Simulation summary

When zinc-blende gallium mononitride (F4̄3m) is calculated with PBE+D3(BJ), the cell volume (Z = 4) is 93.22 Å³.
We ran LAK on Bi₃Ga₄N (Pm3̄m) and found that its volume of the unit cell (8 atoms) is 201.9 Å³.
When PtHfS₃Te (P3m1) is calculated with r2SCAN+rVV10, the cell volume is 137.5 Å³ and the number of formula units Z is 1.
When Al₂TiLaO₆ (P4/mmm) is calculated with GGA-PBE, the conventional cell volume (10 atoms) is 102.7 Å³.
We ran r2SCAN+rVV10 on C₁₅H₁₇CuN₅O (P2₁) and found that its volume of the conventional unit cell is 696.5 Å³ and its number of formula units Z is 2.
We ran DFT-LDA on MoTiS₂Se₂ (P3m1) and found that its unit cell volume (Z = 1) is 112.3 Å³.
When LaHgTe₂ (R3̄m) is calculated with GGA-PBE, the cell volume V (hexagonal axes, Z = 3) is 429.1 Å³.
When Ga₂Al₂CaO₇ (P1̄) is calculated with GGA-PBEsol, the unit-cell volume (Z = 2) is 311.3 Å³ and the volume per atom is 12.97 Å³.